DFT results

CdIn₂Se₄ (P4̄2m); r2SCAN and r2SCAN+rVV10; optical permittivity ε_opt 6.69; ionic contribution to the dielectric constant 3.63; refractive index 2.59; optical birefringence 0.025; reflectance in the transparent region below the gap 0.196; αel 31.3 Å³ per formula unit
Ti₃SnO₈ (Immm); DFT-HSE06; optical permittivity ε_opt 5.42; refractive index 2.33; optical birefringence 0.223; reflectance in the transparent region below the gap 0.159; αel 18.5 Å³ per formula unit